Calculated properties

We ran r2SCAN+rVV10 on PuC10O2N2H10Cl4 [P-1] and found that its net moment is 0.07 μB per atom.